Computed values

DFT (r2SCAN) gives trigonal Sc2In4O9 (P-3c1, trigonal) a net moment of 0.0 μB per atom. N12 gives monoclinic FeNi2Te4 (C2/m, monoclinic) (under 10 GPa pressure) a volume of 17 Å³ per atom. DFT (r2SCAN) gives rhombohedral InSnO2 (R-3m, rhombohedral) an absorption of a small sphere in water (400 to 700 nm) of 48 μm²/μm³ and an absorption of a small sphere in water (700 to 1350 nm) of 1.5 μm²/μm³. hybrid DFT (HSE06) predicts that cubic Ag2Mg2F7 (Fd-3m, cubic) has a sizes of the largest moments within atomic spheres (Ag) of 0.35 μB and a sizes of the largest moments within atomic spheres (F) of 0.19 μB. r2SCAN+U gives monoclinic Sr2VF6 (P2_1/c, monoclinic) a mean Bader charge (Sr) of 1.72 e, a mean Bader charge (V) of 1.57 e and a mean Bader charge (F) of -0.84 e. DFT (r2SCAN) gives tetragonal WIrZn (P4/nmm, tetragonal) a states at Fermi level with spin-orbit coupling of 0.33 per eV per atom and a cohesive energy with spin-orbit coupling of 5.35 eV/atom. DFT (r2SCAN) predicts that monoclinic Na2BiInS4 (P2/m, monoclinic) has a volume of 23 Å³ per atom. DFT (r2SCAN) gives Sc6Rh5Ag (Immm) a field gradient Vzz (Ag) of -0.64 ×10²¹ V/m² and a field gradient's asymmetry (Ag) of 0.32. DFT-PBEsol predicts that Y2InCu3O6 (C2/m) (at 4 GPa) has a static permittivity of 10. DFT (r2SCAN) gives monoclinic V4Pt (C2/m, monoclinic) a density of 9.802 g/cm³, a mean distance to the nearest neighbour of 2.493 Å, a lattice constant a of 12.13 Å, a lattice constant b of 4.251 Å, a lattice constant c of 2.637 Å and a β of the conventional cell of 96.52 °. SOGGA predicts that BaCaTaNbO6 (F-43m) has a theoretical band gap of 0.0 eV. DFT (r2SCAN) predicts that tetragonal VNi3Pt12 (P4/mmm, tetragonal) has a theoretical band gap with spin-orbit coupling of 0.00 eV.